Crystal	Symmetry	Method	Remark	Highest Γ-point phonon frequency [cm^-1]	measured
Sn₂TiS₃Se₃	R3	PET-OMat-S+D3(BJ) (machine-learned potential)	without LO-TO splitting	322	-
γ-GaSe	-	PET-OMAD-S+D3(BJ) (machine-learned potential)	without LO-TO splitting	307	highest zone-centre phonon 307.4 cm⁻¹ (γ, single crystal, 298 K, A1 mode, Raman scattering)